First-principles data

PdNi2Ga (P4/mmm), -0.8% biaxial strain parallel to (110) / HSE06 (remark: doubtful: it relaxed to a cell whose proportions differ from the given one's by over 8%) / net spin moment: 0.33 Bohr magnetons per atom
BiAlS3 (P2_1/m) / r2SCAN / lowest zone-centre optic mode frequency (negative when imaginary): 43.36 cm^-1 / average κL at 300 K: 3.347 W/(m·K) / average κL at 300 K (isotopically pure): 3.356 W/(m·K)
La2SbN (Pnma) / r2SCAN+rVV10 / number of 5d electrons per lanthanum atom in filled states: 1.7 / La 5d-band center vs. VBM (occupied states): -2.37 eV / number of 4f electrons per lanthanum atom in filled states: 0.2 / La 4f-band center vs. VBM (occupied states): -1.83 eV / number of 5s electrons per antimony atom in filled states: 1.6 / Sb 5s-band center vs. VBM (occupied states): -8.44 eV
ScAu2Zn2 (P2_1/m) / r2SCAN / Sc 3d projected DOS at the Fermi level (states/eV per Sc atom): 0.67 / Au 5d projected DOS at the Fermi level (states/eV per Au atom): 0.054 / Zn 3d projected DOS at the Fermi level (states/eV per Zn atom): 0.006
Na4O(CO3) (P1) / r2SCAN / number of 2p electrons per carbon atom in filled states: 1.4 / C 2p-band center vs. VBM (occupied states): -7.44 eV / number of 2p electrons per oxygen atom in filled states: 5.0 / O 2p-band center vs. VBM (occupied states): -3.37 eV
Sr2MgZn3Ge4 (P-4m2) / r2SCAN / real part ε1 of the complex permittivity for 633 nm light: 9.9 / imaginary part of the relative permittivity at 633 nm: 15
γ-CaP2O6 (Cc) / r2SCAN / band gap pressure coefficient: 49.9 meV/GPa / calculated bandgap volume deformation potential αV: -3.15 eV / calculated logarithmic volume derivative of the minimum direct bandgap: -3.43 eV / K: 63.2 GPa
Mg4CoSTe4 (I-4) / PBEsol+DMFT / largest persistent d-electron local moment in the paramagnet: 2.870 Bohr magnetons / largest instantaneous d-shell moment m_inst: 2.901 Bohr magnetons